Q: What does r²SCAN+rVV10 give for the tungsten sulfide WS2 (P31m, No. 157)?
A: The unit cell volume (9 atoms) is 168.8 Å³.

Q: What does DFT (r2SCAN) give for CsCrS2 (Immm)?
A: The unit cell volume is 496.2 Å³ and the number of atoms in the cell is 16.

Q: What does r²SCAN+U+rVV10 give for the barium yttrium cobalt oxide BaYCo2O5 (P4/mmm, No. 123)?
A: The unit cell volume is 112.1 Å³, the number of atoms in the cell is 9 and the volume per atom is 12.46 Å³.

Q: What does DFT (LDA) give for cubic perovskite CaSnO3 (Pm-3m, No. 221)?
A: The unit cell volume is 63.22 Å³ and the number of formula units Z is 1.

Q: What does DFT (r2SCAN) give for the Ba-Zn-Al compound Ba2Zn7Al (P-4m2, No. 115)?
A: The unit cell volume is 221.0 Å³, the number of formula units Z is 1 and the volume per atom is 22.10 Å³.

Q: What does r²SCAN+U give for the manganese technetium oxide MnTcO3 (C2/c, No. 15)?
A: The unit cell volume is 242.8 Å³ and the number of atoms in the cell is 20.

Q: What does DFT-PBEsol give for Sc (R-3m, No. 166)?
A: The unit cell volume (hexagonal axes) is 212.2 Å³ and the number of atoms in the cell is 9.

Task: estimate the DFT-PBEsol result for the Sr-Rh-Ni compound SrRhNi (Imma, No. 74).
Answer: unit cell volume 206.9 Å³ and number of atoms in the cell 12

Q: What does PET-OMat-S (machine-learned potential) give for CrNbO4 (Cmmm)?
A: The unit cell volume is 136.7 Å³ and the number of atoms in the cell is 12.

Q: What does r²SCAN+rVV10 give for PdAs3 (Im-3)?
A: The unit cell volume (Z = 8) is 649.9 Å³ and the volume per atom is 20.31 Å³.

Q: What does rigid-ion Morse (force field) give for rhombohedral BaTiO3 (R3m, No. 160) (remark: doubtful)?
A: The unit cell volume (hexagonal axes, Z = 3) is 192.4 Å³.

Q: What does r²SCAN+SOC give for Rb2ZrCl2I4 (C2/m, No. 12)?
A: The unit cell volume (18 atoms) is 698.4 Å³.

Q: What does DFT (r2SCAN) give for Cu3Au-type MnPt3?
A: The unit cell volume (4 atoms) is 59.83 Å³.

Q: What does PET-MAD-S 1.6 (machine-learned potential) give for HfSiO4 (F-43m, No. 216)?
A: The unit cell volume is 549.6 Å³, the number of formula units Z is 4 and the volume per atom is 22.90 Å³.

Q: What does DFT (r2SCAN) give for the Ba-Sr-Zn compound BaSr2Zn (I4/mmm, No. 139)?
A: The unit cell volume is 707.9 Å³, the number of atoms in the cell is 16 and the volume per atom is 44.24 Å³.

Q: What does optB88-vdW give for Ca4N2HI (R-3m)?
A: The unit cell volume (hexagonal axes) is 458.3 Å³ and the number of atoms in the cell is 24.

Q: What does PET-OMAD-S (machine-learned potential) give for BaSbAs2 (C2/m)?
A: The unit cell volume is 462.7 Å³ and the number of formula units Z is 4.

Task: estimate the DFT (r2SCAN) result for P5S (Pm).
Answer: unit cell volume 277.3 Å³ and number of formula units Z 2

Q: What does PET-OMat-S (machine-learned potential) give for Ga3Al2As4Sb (R3m, No. 160)?
A: The unit cell volume (hexagonal axes) is 746.4 Å³, the number of atoms in the cell is 30 and the volume per atom is 24.88 Å³.

Task: estimate the r²SCAN+SOC result for the gold gallium tin sulfide AuGaSnS4 (I-4, No. 82).
Answer: unit cell volume 330.6 Å³ and number of formula units Z 2

Task: estimate the DFT-PBEsol result for the zirconium platinum nickel germanide Zr4Pt3NiGe4 (R3m, No. 160).
Answer: unit cell volume (hexagonal axes, 36 atoms) 668.4 Å³

Q: What does PET-MAD-S 1.6 (machine-learned potential) give for the tin silicide Sn5Si (P-62m, No. 189)?
A: The unit cell volume is 151.9 Å³ and the number of atoms in the cell is 6.

Task: estimate the DFT-PBEsol result for PbSnTeSe (Pmm2, No. 25).
Answer: unit cell volume 241.0 Å³ and number of atoms in the cell 8

Q: What does DFT (LDA) give for the Mg-Zn-In-Ga compound Mg12Zn2In3Ga (P-6, No. 174)?
A: The unit cell volume is 359.6 Å³ and the number of atoms in the cell is 18.

Task: estimate the SCAN+rVV10 result for NaAuC2 (P4/mmm).
Answer: unit cell volume 69.63 Å³ and number of atoms in the cell 4

Q: What does PET-OMat-S (machine-learned potential) give for W2MoGeC4 (P3m1, No. 156)?
A: The unit cell volume is 102.2 Å³, the number of formula units Z is 1 and the volume per atom is 12.77 Å³.

Task: estimate the PBEsol+D3 result for the barium sulfide BaS3 (Aea2, No. 41).
Answer: unit cell volume 426.4 Å³, number of atoms in the cell 16 and volume per atom 26.65 Å³

Task: estimate the DFT (LDA) result for Ti2WP2 (P4/mbm).
Answer: unit cell volume 135.6 Å³ and number of formula units Z 2

Q: What does SevenNet-l3i5+D3(BJ) (machine-learned potential) give for HfPbSi2N4O2 (P1)?
A: The unit cell volume is 142.3 Å³, the number of atoms in the cell is 10 and the volume per atom is 14.23 Å³.

Task: estimate the HSE06+D3(BJ) result for the lanthanum iodide LaI3 (Cmcm, No. 63).
Answer: unit cell volume (16 atoms) 584.8 Å³ and volume per atom 36.55 Å³

Q: What does rev-vdW-DF2 give for the sodium lutetium oxide NaLuO2 (P63/mmc, No. 194)?
A: The unit cell volume is 106.5 Å³ and the number of formula units Z is 2.

Q: What does PW91 give for the Ag-Al compound AgAl (P63/mmc, No. 194)?
A: The unit cell volume is 68.88 Å³ and the number of formula units Z is 2.